Calculations on AuSr2BrF2 (No. 99) with PBE yield a magnetic moment of 0.00 μB per formula unit.

With r2SCAN+rVV10, we obtain for Hf2PNSe (No. 164) a magnetic moment of 0.00 μB per formula unit.

With r2SCAN, we obtain for double perovskite OsCoSr2O6 (No. 87) (remark: other calculations of this phase find no net moment) a net moment m per formula unit of 5.24 Bohr magnetons.

Calculations on mercury manganese fluoride (HgMnF6) (No. 12) with LDA (remark: another spin order may be lower) yield a total spin moment of 3.00 μB per formula unit.

With r2SCAN, we obtain for intermetallic Mn2Pt5Al (No. 55) (remark: the magnetic order is undecided) a magnetic moment per formula unit of 0.00 μB.

Calculations on intermetallic Sc4Mn2In5 (No. 72) with PBE (remark: another spin order may be lower) yield a magnetic moment of 5.19 μB/formula unit.

With PBE, we obtain for VMgPI (No. 123) a magnetic moment of 0.00 μB per formula unit.

With r2SCAN, we obtain for Ba4Lu2O10 (No. 12) a net magnetic moment of 0.00 μB/formula unit.

With r2SCAN, we obtain for strontium gallium oxide (Sr3Ga2O6) (No. 148) a magnetic moment per formula unit of 0.00 μB.

Calculations on VBBiO (P4/nmm) with HSE06 (remark: another spin order may be lower) yield a total spin moment per formula unit of 1.92 μB.

Calculations on magnesium manganese iodide (Mg2MnI6) (No. 162) with SCAN+rVV10 (remark: other calculations of this phase find no net moment) yield a magnetic moment per formula unit of 5.00 μB.

Calculations on FeScSrBaO6 (No. 216) with BLYP (remark: not the ground state) yield a magnetic moment of 3.0 μB/formula unit.

Calculations on sodium manganese fluoride (Na2MnF6) (No. 162) with HSE06 yield a magnetic moment of 3.00 μB per formula unit.

Calculations on lithium titanium manganese oxide (Li2TiMn3O8) (No. 36) with PBE+U yield a net moment m per formula unit of 0.00 Bohr magnetons.

Calculations on rhodium niobium oxide (Rh2Nb4O15) (No. 15) with r2SCAN yield a total magnetic moment per formula unit of 0.00 μB.

Calculations on intermetallic SrGdZn2Ga2 (No. 164) with r2SCAN (remark: another spin order may be lower) yield a magnetic moment per formula unit of 7.17 μB.

With r2SCAN+rVV10, we obtain for lithium tungsten selenide (LiW3Se9) (No. 1) a total spin moment of 0.00 μB per formula unit.

With r2SCAN, we obtain for Sc2Al3 (Fdd2) a total spin moment of 0.00 μB/formula unit.

Calculations on intermetallic Ca8MgGa2 (No. 71) with r2SCAN yield a magnetic moment of 0.60 μB per formula unit.

Calculations on FeSi-type MnSi with optB86b-vdW yield a M_tot of 1.0 μB per formula unit.

Calculations on InAlN2 (I-42d) with r2SCAN yield a magnetic moment of 0.00 μB/formula unit.

Calculations on yttrium gallium arsenide (Y2GaAs) (No. 63) with r2SCAN+rVV10 yield a magnetic moment of 0.00 μB/formula unit.

With HSE06, we obtain for Cu2Sb-type AlMnGe (No. 129) a total spin moment of 3.57 μB/formula unit.

With r2SCAN, we obtain for scandium zirconium nitride (ScZr5N8) (No. 12) a total spin moment of 0.00 μB/formula unit.